DFT results

r2SCAN run on Pt4AlGe3 (Pm) finished: unit-cell volume (Z = 1) = 129.1 Å³
SevenNet-l3i5 (machine-learned potential) run on MgAg2SnTe4 (I-4) finished: unit-cell volume = 551.1 Å³, number of atoms in the cell = 16, volume per atom = 34.44 Å³